G0W0@r2SCAN run on rock-salt TaC (Fm-3m), start: r²SCAN finished: G0W0 quasiparticle lifetime of electrons 2 eV above the Fermi level = 13.9 fs, electron IMFP at 2 eV (G0W0) = 12.7 nm, G0W0 quasiparticle lifetime of holes 2 eV below the Fermi level = 14.3 fs, G0W0 hole inelastic mean free path at 2 eV = 9.2 nm, electron IMFP at 5 eV (G0W0) = 2.24 nm
G0W0@r2SCAN run on LiMg3Ga3 (C2/m, #12), start: r²SCAN finished: G0W0 quasiparticle lifetime of electrons 2 eV above the Fermi level = 8.6 fs, electron IMFP at 2 eV (G0W0) = 7.2 nm, G0W0 quasiparticle lifetime of holes 2 eV below the Fermi level = 6.7 fs, G0W0 hole inelastic mean free path at 2 eV = 4.5 nm, electron IMFP at 5 eV (G0W0) = 1.8 nm
G0W0@r2SCAN run on NbAu4 (I4/mmm, #139) finished: G0W0 quasiparticle lifetime of electrons 2 eV above the Fermi level = 5.9 fs, electron IMFP at 2 eV (G0W0) = 3.4 nm, electron IMFP at 5 eV (G0W0) = 1.5 nm, G0W0 quasiparticle lifetime of holes 2 eV below the Fermi level = 10.7 fs, G0W0 hole inelastic mean free path at 2 eV = 3.9 nm
G0W0@r2SCAN run on TiGa3 (Pm-3m, #221) finished: G0W0 quasiparticle lifetime of electrons 2 eV above the Fermi level = 4.1 fs, electron IMFP at 2 eV (G0W0) = 1.8 nm, electron IMFP at 5 eV (G0W0) = 1.1 nm, G0W0 quasiparticle lifetime of holes 2 eV below the Fermi level = 8.7 fs, G0W0 hole inelastic mean free path at 2 eV = 6.2 nm